With r²SCAN, we obtain for FePd6Au2 (C2/m) an electrons per atom (filled shells, Fe 3d) of 6.3, a band centre from the Fermi level (filled shells, Fe 3d) of -4.13 eV, an electrons per atom (filled shells, Pd 4d) of 9.3, a band centre from the Fermi level (filled shells, Pd 4d) of -2.50 eV, an electrons per atom (filled shells, Au 5d) of 9.7 and a band centre from the Fermi level (filled shells, Au 5d) of -4.38 eV.